Calculated properties

ScIn3S6 (I41/amd) by r2SCANh -> magnetic moment 0.00 μB/formula unit